First-principles data

r2SCAN + SOC run on HgInAsSe (R3m) (remark: The undoped crystal's own electrons and holes change the coefficient by 10 μV/K or more up to 10¹⁹ per cm³ at 300 K, up to 10¹⁹ at 600 K and up to 10²⁰ at 900 K, and the second set's often at heavier doping and lower temperature too. Those values, of which some even have their sign reversed, hang on the gap, and on giving electrons and holes the same relaxation time. r2SCAN can close a real gap) finished: intrinsic conductivity per unit relaxation time (σ/τ) at room temperature = 0.46 ×10¹⁸ per Ω m s, intrinsic conductivity per unit relaxation time (σ/τ) at T = 600 K = 1.4 ×10¹⁸ per Ω m s, intrinsic conductivity per unit relaxation time (σ/τ) at T = 900 K = 2.6 ×10¹⁸ per Ω m s
HSE06 + SOC run on SrIn2N2 (No. 194) finished: intrinsic conductivity per unit relaxation time (σ/τ) at T = 600 K = 9e-05 ×10¹⁸ per Ω m s, intrinsic conductivity per unit relaxation time (σ/τ) at T = 900 K = 0.0058 ×10¹⁸ per Ω m s